Calculated properties

Compound, Symmetry, Method, Result
MgZn3O4, Pm, rigid-ion Morse (force field), cell volume V 93.89 Å³; number of formula units Z 1
La2Ir2RuNi, C2/m, N12, cell volume V (12 atoms) 215.5 Å³